Simulation summary

Task: estimate the HSEsol result for orthorhombic PdPtTa$_{2}$ in Cmmm, orthorhombic ((001) in-plane biaxial strain of +1.5%) (remark: doubtful).
Answer: ΔE vs. the undeformed cell 12.00 meV atom⁻¹

Q: What does r²SCAN give for tetragonal InNi$_{2}$Np$_{2}$ in P4/mbm, tetragonal?
A: The magnetization M is 0.00 Bohr magnetons per atom.

Task: estimate the HSE06 result for trigonal AlRbAsH in P3m1, trigonal.
Answer: enthalpy of formation -0.54 eV atom⁻¹

Task: estimate the r²SCAN result for CaGa2Al6 in P4/mmm.
Answer: average QTAIM charge of Ca 1.36 e, average QTAIM charge of Ga -1.70 e and average QTAIM charge of Al 0.34 e

Task: estimate the r²SCAN+SOC result for electrons in the conduction band of farringtonite trimagnesium phosphate.
Answer: maximum PF/τ at 300 K 3.0 ×10¹⁰ W/(m K² s), maximum PF/τ at 600 K 8.3 ×10¹⁰ W/(m K² s) and maximum PF/τ at 900 K 15 ×10¹⁰ W/(m K² s)

Q: What does PBEsol give for orthorhombic NiCo$_{2}$Fe$_{5}$ in F222, orthorhombic?
A: The mean atomic volume is 10.9 Å3/atom.

Q: What does r²SCAN+rVV10 give for K2NdP2S7 in P21/c?
A: The G-modulus is 11.6 GPa, the tensile modulus is 30.2 GPa, the Poisson ratio is 0.30, the density is 2.81 g/cc, the bulk modulus is 23.7 GPa and the universal anisotropy is 1.4.

Q: What does r²SCAN give for orthorhombic Ga$_{3}$PtSr$_{2}$ in Pmm2, orthorhombic?
A: The average QTAIM charge of Sr is 1.40 e, the average QTAIM charge of Pt is -1.47 e and the average QTAIM charge of Ga is -0.44 e.

Task: estimate the r²SCAN+rVV10 result for orthorhombic SrHfO$_{3}$(010) grown on fcc Pt(100) (remark: an idealized interface; this method failed its lab check).
Answer: inverse interface capacitance (electronic response only) -2.5 m²/F and ΔEOT (frozen ions) -0.9 Å

Task: estimate the r²SCAN result for Rb$_{\mathrm{Ba}}$ (10-fold site) in monoclinic Ba$_{2}$GeBi$_{2}$ in C2/m, monoclinic (on 1 of 12 sublattice sites).
Answer: energy of substitution 1.69 eV

Q: What does r²SCAN give for tetragonal In$_{8}$RhCa$_{2}$ in P4/mmm, tetragonal?
A: The Ca 3d partial density of states at the Fermi level per eV per Ca atom is 0.37, the Rh 4d partial density of states at the Fermi level per eV per Rh atom is 0.35, the In 5s partial density of states at the Fermi level per eV per In atom is 0.073 and the In 5p partial density of states at the Fermi level per eV per In atom is 0.28.

Q: What does r²SCAN give for monoclinic PdZrSi$_{3}$ in P2/m, monoclinic?
A: The plasma energy ħω_p is 3.22 eV, the square root of the mean-square Fermi velocity is 5.42 ×10⁵ m/s, the electrical resistivity times electron MFP is 27.2 ×10⁻¹⁶ Ω m², the minimum plasma frequency is 2.38 eV, the plasma frequency along the direction where it is highest is 3.70 eV and the ρλ product along the best axis is 21.3 ×10⁻¹⁶ Ω m².